Within DFT (LDA), Sr2FeNbO6 (C2/m) (remark: not the ground state) is found to have a magnetic moment of 4.16 μB/formula unit.